Simulation summary

Compound, Symmetry, Method, Result
Ni₅SbSi, P4/mmm, r²SCAN, elastic tensor component C11 281 GPa; elastic tensor component C12 135 GPa; elastic tensor component C13 150 GPa; elastic tensor component C33 268 GPa; elastic tensor component C44 79.9 GPa; elastic tensor component C66 82.7 GPa
AcC₂CsO₆, C2/c, r²SCAN, elastic tensor component C11 85.2 GPa; elastic tensor component C12 74.3 GPa; elastic tensor component C13 21.4 GPa; elastic tensor component C22 92.9 GPa; elastic tensor component C23 14.1 GPa; elastic tensor component C33 58.6 GPa
Ta6Nb3Mo, P21/m, r²SCAN, elastic tensor component C11 271 GPa; elastic tensor component C12 163 GPa; elastic tensor component C13 158 GPa; elastic tensor component C22 271 GPa; elastic tensor component C23 160 GPa; elastic tensor component C33 281 GPa
C₁₄H₆Dy₂K₂O₁₈, P1̄, r2SCAN+rVV10, elastic tensor component C44 18.8 GPa; elastic tensor component C55 14.7 GPa; elastic tensor component C66 15.1 GPa; elastic tensor component C14 2.3 GPa; elastic tensor component C15 5.7 GPa; elastic tensor component C16 4.6 GPa
O₅Ru₂, C2/m, r²SCAN, elastic tensor component C44 45.4 GPa; elastic tensor component C55 63.9 GPa; elastic tensor component C66 41.1 GPa; elastic tensor component C15 -61.7 GPa; elastic tensor component C25 -6.2 GPa; elastic tensor component C35 -66.4 GPa
BiSrY, I4/mmm, r2SCAN+rVV10, elastic tensor component C11 63.0 GPa; elastic tensor component C12 23.6 GPa; elastic tensor component C13 25.8 GPa; elastic tensor component C33 76.4 GPa; elastic tensor component C44 22.1 GPa; elastic tensor component C66 35.8 GPa
Bi₂NiO₆Ti, P2₁/c, r2SCAN+U, elastic tensor component C46 1.2 GPa
NiPtSb₄, P2/m, r²SCAN, elastic tensor component C11 145 GPa; elastic tensor component C12 92.4 GPa; elastic tensor component C13 66.3 GPa; elastic tensor component C22 154 GPa; elastic tensor component C23 47.3 GPa; elastic tensor component C33 217 GPa
CuPSe₅Ti, P1̄, r2SCAN+rVV10, elastic tensor component C44 8.0 GPa; elastic tensor component C55 16.6 GPa; elastic tensor component C66 5.0 GPa; elastic tensor component C14 1.6 GPa; elastic tensor component C15 0.1 GPa; elastic tensor component C16 0.6 GPa
Ca10Al6Ge9, R-3m, r²SCAN, elastic tensor component C11 110 GPa; elastic tensor component C12 31.1 GPa; elastic tensor component C13 22.1 GPa; elastic tensor component C33 105 GPa; elastic tensor component C44 38.8 GPa; elastic tensor component C14 -2.0 GPa
Ca₂Hf₃O₈, C2/m, r²SCAN, elastic tensor component C44 68.5 GPa; elastic tensor component C55 56.6 GPa; elastic tensor component C66 33.9 GPa; elastic tensor component C15 -2.2 GPa; elastic tensor component C25 -6.3 GPa; elastic tensor component C35 -37.5 GPa
C₆HfTa₅, C2/m, r²SCAN, elastic tensor component C46 45.3 GPa
AlC₂Cr₄In, P6̄m2, r²SCAN, elastic tensor component C11 245 GPa; elastic tensor component C12 76.1 GPa; elastic tensor component C13 47.1 GPa; elastic tensor component C33 243 GPa; elastic tensor component C44 84.7 GPa
HfN₆Ti₄, Cmcm, r²SCAN, elastic tensor component C11 616 GPa; elastic tensor component C12 144 GPa; elastic tensor component C13 151 GPa; elastic tensor component C22 505 GPa; elastic tensor component C23 158 GPa; elastic tensor component C33 405 GPa
CuNiV4O12, C2, r2SCAN+U and HSE06, elastic tensor component C11 137 GPa; elastic tensor component C12 59.5 GPa; elastic tensor component C13 52.2 GPa; elastic tensor component C22 103 GPa; elastic tensor component C23 46.8 GPa; elastic tensor component C33 117 GPa
ScPdAs, Pnma, r²SCAN, elastic tensor component C44 57.2 GPa; elastic tensor component C55 60.0 GPa; elastic tensor component C66 72.0 GPa